First-principles data

[DD-RSH-CAM] orthorhombic distrontium silicide, Si self-interstitial (Si_i): trap level E_t − E_v (+1/+2) = 0.25 eV, trap depth E_c − E_t (+1/+2) = 0.51 eV
[r2SCAN] InP (indium monophosphide), O–vacancy defect pair (O_P–V_In) (remark: O_P–v_In can rearrange into a lower defect): trap level E_t − E_v (−1/0) = 0.21 eV, trap level E_t − E_v (−2/−1) = 0.46 eV
[HSE06] SrWO4 (P4/nbm), F on O's site: trap level E_t − E_v (0/+1) = 4.22 eV, trap depth E_c − E_t (0/+1) = 1.12 eV
[HSE06] hexagonal Ga(IO3)3 (gallium(III) iodate) (P63), Ga vacancy (V_Ga) (remark: further charges may be stable): trap level E_t − E_v (0/+1) = 2.20 eV, trap depth E_c − E_t (0/+1) = 2.71 eV, trap level E_t − E_v (−3/0) = 2.60 eV, trap depth E_c − E_t (−3/0) = 2.31 eV
[r2SCAN+rVV10 with HSE06 band edges] tetragonal ordered Cd0.5Zn0.5Te (I-42d), Cd self-interstitial (Cd_i) (remark: further charges may be stable): trap level E_t − E_v (+1/+2) = 1.08 eV, trap depth E_c − E_t (+1/+2) = 0.79 eV, trap level E_t − E_v (0/+1) = 1.43 eV, trap depth E_c − E_t (0/+1) = 0.45 eV
[r2SCAN with HSE06 band edges] monoclinic strontium bismuth scandium oxide Sr2BiScO6 (P21/c), Sc vacancy (V_Sc): trap level E_t − E_v (+2/+3) = 0.54 eV, trap depth E_c − E_t (+2/+3) = 3.15 eV, trap level E_t − E_v (+1/+2) = 1.06 eV, trap depth E_c − E_t (+1/+2) = 2.64 eV, trap level E_t − E_v (0/+1) = 1.53 eV, trap depth E_c − E_t (0/+1) = 2.17 eV
[r2SCAN with HSE06 band edges] trigonal silver magnesium gallium fluoride AgMgGaF6 (P-31c), F vacancy (V_F): trap level E_t − E_v (−1/+1) = 2.84 eV, trap depth E_c − E_t (−1/+1) = 1.72 eV
[HSE06] tungstenite (tungsten(IV) sulfide) (P63/mmc), Si at the S position (Si_S): trap level E_t − E_v (−2/−1) = 1.35 eV, trap depth E_c − E_t (−2/−1) = 0.24 eV
[r2SCAN+rVV10 with HSE06 band edges] monoclinic cesium praseodymium promethium sulfide Cs3Pr2PmS6 (C2/m), Pr antisite on the Pm site (Pr_Pm) (remark: 4f levels left out): trap level E_t − E_v (0/+1) = 0.05 eV, trap depth E_c − E_t (0/+1) = 2.96 eV
[r2SCAN+rVV10 with HSE06 band edges] cubic gold niobium telluride Au3NbTe4 (P-43m), interstitial H (H_i): trap level E_t − E_v (−1/+1) = 0.36 eV, trap depth E_c − E_t (−1/+1) = 1.21 eV
[r2SCAN+rVV10 with HSE06 band edges] Sm₃Au₃Bi₄ (I-43d, #220), Au antisite on the Sm site (remark: further charges may be stable; 4f levels left out): trap level E_t − E_v (−1/0) = 0.01 eV, trap depth E_c − E_t (−1/0) = 0.76 eV, trap level E_t − E_v (−2/−1) = 0.04 eV, trap depth E_c − E_t (−2/−1) = 0.73 eV
[r2SCAN with HSE06 band edges] triclinic ordered Hf0.875Zr0.125O2 (P-1), Zr self-interstitial (Zr_i) (remark: further charges may be stable): trap level E_t − E_v (+3/+4) = 2.94 eV, trap depth E_c − E_t (+3/+4) = 2.64 eV, trap level E_t − E_v (+2/+3) = 3.60 eV, trap depth E_c − E_t (+2/+3) = 1.98 eV, trap level E_t − E_v (+1/+2) = 4.06 eV, trap depth E_c − E_t (+1/+2) = 1.52 eV